Q: What does DFT-HSE06 give for a $\mathrm{Al_{Nb}}$ center in Nb$_{2}$O$_{5}$ (niobium pentoxide) (P-1, #2) (1-in-8 replacement)?
A: The theoretical E$_{LUMO}$ − E$_{HOMO}$ is 1.186 eV, the total spin moment per cell is 2 μB and the maximum atom-resolved spin moment is 1.114 μB.

Q: What does HSE12 give for a neutral Sn vacancy (site 5 of 5) in Mg3Sn5O8 (Pm) (32-atom cell)?
A: The theoretical E$_{LUMO}$ − E$_{HOMO}$ is 0.784 eV.

Task: estimate the DFT-PBEsol result for a $\mathrm{Sb_{Ag}}^{0}$ center in ordered Rb$_{0.5}$K$_{1.5}$AgSb (Pm, #6) (32-atom host supercell).
Answer: theoretical E$_{LUMO}$ − E$_{HOMO}$ 0.000 eV

Q: What does vdW-DF3-opt2 give for a $\mathrm{Bi_{Se}}$ center in 1T-tin diselenide (1-in-18 replacement)?
A: The theoretical E$_{LUMO}$ − E$_{HOMO}$ is 0.000 eV.

Q: What does DFT-HSE06 give for a $\mathrm{Ti_{V}}$ center in sulvanite-type copper vanadium telluride (1-in-4 replacement)?
A: The theoretical E$_{LUMO}$ − E$_{HOMO}$ is 0.000 eV.

Task: estimate the DFT-HSE06 result for Mg2Zn6S2Te5I (Cm) (far pair).
Answer: theoretical E$_{LUMO}$ − E$_{HOMO}$ 1.752 eV

Q: What does r2SCAN+rVV10+SOC give for a $\mathrm{V_{S}}^{0}$ center in ordered PbS$_{0.25}$Se$_{0.75}$ (P2$_{1}$/m, #11) (32-atom host supercell)?
A: The theoretical E$_{LUMO}$ − E$_{HOMO}$ is 0.000 eV.

Task: estimate the DD-r2SCANH result for a $\mathrm{Cl_{Se}}$ center in TaLi$_{3}$SSe$_{3}$ (R3m, #160) (1-in-12 replacement).
Answer: theoretical E$_{LUMO}$ − E$_{HOMO}$ 3.023 eV, total spin moment per cell 1 μB and maximum atom-resolved spin moment 0.617 μB

Task: estimate the DFT-HSE06 result for a $\mathrm{P_{Te}}$ center (site 5 of 6) in a sheet of Bi$_{2}$SbGaTe$_{6}$ (1-in-12 replacement).
Answer: theoretical E$_{LUMO}$ − E$_{HOMO}$ 0.000 eV

Task: estimate the GW (G₀W₀@PBEsol) result for a $\mathrm{Pb_{i}}^{0}$ center in PbBrI (R-3m, #166) (24-atom host supercell).
Answer: theoretical E$_{LUMO}$ − E$_{HOMO}$ 1.283 eV